Simulation summary

Within spin-polarised G0W0 from HSE06 (with r2SCAN+U's spin-orbit coupling added), Cu2V2O7 (P-1) is found to have an energy separation between spin-up and spin-down conduction band minima from one-shot GW on HSE06 with spin-orbit interaction of 0.00 eV, an Eg (HSE06+G0W0+SOC) of 4.23 eV and an E(lowest empty d) − E_CBM (G₀W₀/HSE06 + SOC) of 0.00 eV.